Formula  Symmetry  Method  Result
C12H12Cu3N8  P-1  r²SCAN+rVV10  elastic constant (C24) 2.5 GPa; elastic constant (C25) 5.9 GPa; elastic constant (C26) 1.7 GPa; elastic constant (C34) 9.1 GPa; elastic constant (C35) 13.8 GPa; elastic constant (C36) 16.7 GPa
CrMoO6Y  P-31c  r²SCAN+U  elastic constant (C11) 295 GPa; elastic constant (C12) 138 GPa; elastic constant (C13) 115 GPa; elastic constant (C33) 192 GPa; elastic constant (C44) 77.8 GPa; elastic constant (C15) 20.4 GPa
Mo3S4  R-3  r2SCAN  elastic constant (C15) -3.6 GPa
natrolite (Na2Al2Si3O10·2H2O)  -  r2SCAN  elastic constant (C44) 28.5 GPa; elastic constant (C55) 27.7 GPa; elastic constant (C66) 53.1 GPa
copper molybdate-III  -  r2SCAN  elastic constant (C44) 73.5 GPa; elastic constant (C55) 62.3 GPa; elastic constant (C66) 69.8 GPa; elastic constant (C14) -4.4 GPa; elastic constant (C15) -58.7 GPa; elastic constant (C16) -33.0 GPa
C14H18Cl2N6O6Pd  P-1  r²SCAN+rVV10  elastic constant (C45) -2.2 GPa; elastic constant (C46) -0.3 GPa; elastic constant (C56) 2.0 GPa
CoCrGaMn  F-43m  r2SCAN  elastic constant (C11) 172 GPa; elastic constant (C12) 101 GPa; elastic constant (C44) 120 GPa
Ba2O5Te2  Pm  r2SCAN  elastic constant (C44) 15.0 GPa; elastic constant (C55) 14.7 GPa; elastic constant (C66) 19.4 GPa; elastic constant (C15) 3.4 GPa; elastic constant (C25) 0.1 GPa; elastic constant (C35) 4.0 GPa
LaSbO2Se  Cmcm  r2SCAN  elastic constant (C44) 51.5 GPa; elastic constant (C55) 46.3 GPa; elastic constant (C66) 37.7 GPa
barium dititanate (BaTi2O5)  Pnma  r2SCAN  elastic constant (C44) 80.6 GPa; elastic constant (C55) 53.9 GPa; elastic constant (C66) 71.1 GPa
litidionite (CuKNaO10Si4)  -  r2SCAN  elastic constant (C24) 12.0 GPa; elastic constant (C25) 5.9 GPa; elastic constant (C26) -4.1 GPa; elastic constant (C34) 4.4 GPa; elastic constant (C35) 15.3 GPa; elastic constant (C36) -4.3 GPa
BiCo2GaNb2  I-42d  r2SCAN  elastic constant (C11) 298 GPa; elastic constant (C12) 99.3 GPa; elastic constant (C13) 96.0 GPa; elastic constant (C33) 292 GPa; elastic constant (C44) 72.7 GPa; elastic constant (C66) 75.6 GPa
Sc3Rh2In3  P-62m  r2SCAN  elastic constant (C11) 166 GPa; elastic constant (C12) 76.1 GPa; elastic constant (C13) 78.1 GPa; elastic constant (C33) 116 GPa; elastic constant (C44) 51.0 GPa
Bi5SbY6  C2/m  r²SCAN+rVV10  elastic constant (C11) 108 GPa; elastic constant (C12) 31.0 GPa; elastic constant (C13) 43.9 GPa; elastic constant (C22) 109 GPa; elastic constant (C23) 44.0 GPa; elastic constant (C33) 95.4 GPa
MnRh6Cu  P4/mmm  r2SCAN  elastic constant (C11) 325 GPa; elastic constant (C12) 184 GPa; elastic constant (C13) 183 GPa; elastic constant (C33) 322 GPa; elastic constant (C44) 142 GPa; elastic constant (C66) 142 GPa
Ag7Ga3  C2/m  r2SCAN  elastic constant (C44) 37.1 GPa; elastic constant (C55) 12.3 GPa; elastic constant (C66) 35.0 GPa; elastic constant (C15) 11.4 GPa; elastic constant (C25) 3.3 GPa; elastic constant (C35) -13.1 GPa
Ni7InP2  I4/mmm  r2SCAN  elastic constant (C11) 280 GPa; elastic constant (C12) 153 GPa; elastic constant (C13) 141 GPa; elastic constant (C33) 284 GPa; elastic constant (C44) 81.8 GPa; elastic constant (C66) 67.9 GPa
C6H16BrN  P2_1  r²SCAN+rVV10  elastic constant (C46) 0.6 GPa
InF4  C2/m  r²SCAN+rVV10  elastic constant (C11) 86.4 GPa; elastic constant (C12) 60.5 GPa; elastic constant (C13) 13.3 GPa; elastic constant (C22) 85.0 GPa; elastic constant (C23) 12.9 GPa; elastic constant (C33) 5.6 GPa
Bi2CaMgSr  Cmc2_1  r²SCAN+rVV10  elastic constant (C44) 17.6 GPa; elastic constant (C55) 28.0 GPa; elastic constant (C66) 36.1 GPa
Cu8GeS6  Pmn2_1  r2SCAN  elastic constant (C11) 123 GPa; elastic constant (C12) 57.3 GPa; elastic constant (C13) 68.9 GPa; elastic constant (C22) 90.1 GPa; elastic constant (C23) 52.0 GPa; elastic constant (C33) 84.5 GPa
BCsO11S3  P2_1/c  r2SCAN  elastic constant (C11) 20.4 GPa; elastic constant (C12) 10.1 GPa; elastic constant (C13) 8.2 GPa; elastic constant (C22) 13.5 GPa; elastic constant (C23) 8.6 GPa; elastic constant (C33) 30.5 GPa
C4H14MnN8O6  P-1  r²SCAN+rVV10  elastic constant (C45) -5.6 GPa; elastic constant (C46) 0.6 GPa; elastic constant (C56) 1.8 GPa
Hf2SnZr  Cmcm  r2SCAN  elastic constant (C44) 46.6 GPa; elastic constant (C55) 103 GPa; elastic constant (C66) 48.0 GPa